## YbCmS$_{3}$ (Cmcm)
r2SCAN meta-GGA results
orbital-resolved DOS at E$_{F}$ for Yb 5d (eV⁻¹ per Yb atom): 0.019
orbital-resolved DOS at E$_{F}$ for Yb 4f (eV⁻¹ per Yb atom): 1.63
Cm 6d partial density of states at the Fermi level per eV per Cm atom: 0.016
Cm 5f partial density of states at the Fermi level per eV per Cm atom: 0.021
orbital-resolved DOS at E$_{F}$ for S 3p (eV⁻¹ per S atom): 0.14

## Co2 Fe1 V2 (Cmc2$_{1}$)
r2SCAN meta-GGA results
average net Bader charge per V atom: 0.91 e
average net Bader charge per Fe atom: -0.53 e
average net Bader charge per Co atom: -0.64 e

## Se2 Te1 Y2 (Immm), Te antisite on the Se site (TeSe), Δμ at the growth limit of lowest defect ΔH$_{f}$
r2SCAN+rVV10 with HSE06 band edges results
defect formation energy at the valence band maximum (q = +4): 0.64 eV
defect formation energy at the valence band maximum (q = +1): 0.03 eV
defect formation energy at the valence band maximum (q = 0): 0.13 eV

## H8 K1 N3 (C222$_{1}$)
r2SCAN+rVV10 results
hole effective mass along the b axis: 2.4 m₀
c-axis hole effective mass: 6.6 m₀
hole effective mass along a: 44 m₀